Calculated properties

Formula & Symmetry & Functional & Remark & Result \\
\hline
Pt4S3Se5 & P3m1 & rev-vdW-DF2 & - & unit cell volume 235.6 Å³; number of formula units Z 1; volume per atom 19.63 Å³ \\
CaZrGeO5 & P-1 & DFT-HSE06 & - & unit cell volume 213.6 Å³; number of formula units Z 2 \\
MgCd2C3N6 & C2/m & DFT-PBEsol & - & unit cell volume 295.5 Å³; number of formula units Z 2; volume per atom 12.31 Å³ \\
Hf3ZrBe2Ge2Te2 & P-6m2 & r2SCAN+rVV10 & - & unit cell volume 181.8 Å³; number of formula units Z 1 \\
Bi3La4Se & P2/c & r2SCAN+rVV10 & - & unit cell volume (16 atoms) 548.8 Å³; volume per atom 34.30 Å³ \\
BiIrTe & P213 & rev-vdW-DF2 & - & unit cell volume (Z = 4) 285.0 Å³ \\
ordered InP0.75Sb0.25 & I-42m & GFN1-xTB (tight binding) & - & unit cell volume 450.1 Å³; number of atoms in the cell 16 \\
AuMnNNi2 & P4/mmm & MACE-MPA-0 (machine-learned potential) & - & unit cell volume (5 atoms) 59.00 Å³ \\
ZnHg4SSeTe3 & Cm & DFT-HSE06 & - & unit cell volume 611.5 Å³; number of atoms in the cell 20 \\
S2TeZn3 & Cc & r2SCAN+rVV10 & - & unit cell volume (Z = 4) 527.5 Å³ \\
BaGaIn4Mg2 & R-3m & DFT-r2SCAN & - & unit cell volume (hexagonal axes, 24 atoms) 659.5 Å³ \\
As2GaK2Na & Ibam & r2SCAN+rVV10 & - & unit cell volume 642.7 Å³; number of atoms in the cell 24 \\
B4MnV & I-4m2 & DFT-r2SCAN & - & unit cell volume (12 atoms) 93.96 Å³ \\
TiNb2AlC2 & P63/mmc & DFT-r2SCAN & - & unit cell volume 156.7 Å³; number of atoms in the cell 12 \\
LaAgAu3 & Imm2 & DFT-HSE06 & - & unit cell volume (Z = 2) 219.1 Å³ \\
PdSb2U & P4/nmm & PET-OMat-S (machine-learned potential) & not the ground state & unit cell volume (Z = 2) 183.8 Å³ \\
orthorhombic indium(II) sulfide & Pnnm & SevenNet-0 (machine-learned potential) & doubtful: it relaxed to a cell whose proportions differ from the given one's by over 8% & unit cell volume 207.6 Å³; number of formula units Z 4; volume per atom 25.95 Å³ \\
CeO6SnSr2 & P4/mmm & MACE-MPA-0 (machine-learned potential) & - & unit cell volume (10 atoms) 156.0 Å³ \\
CoS4Ti2 & P-3m1 & DFT-r2SCAN & - & unit cell volume (Z = 2) 244.0 Å³ \\
As4La2Ni3Pd & C222 & DFT-r2SCAN & - & unit cell volume (20 atoms) 357.1 Å³ \\
sodium ferrate(IV) & P-1 & DFT-PBE & - & unit cell volume 247.0 Å³; number of formula units Z 2 \\
CsZn2AlTe4 & Ima2 & HSE06+D3 & - & unit cell volume 1147 Å³; number of formula units Z 4 \\
InSc2Sn & P4/mmm & DFT-r2SCAN & - & unit cell volume 89.52 Å³; number of formula units Z 1; volume per atom 22.38 Å³ \\
AuNb & Cmme & SG4 & - & unit cell volume 136.8 Å³; number of atoms in the cell 8 \\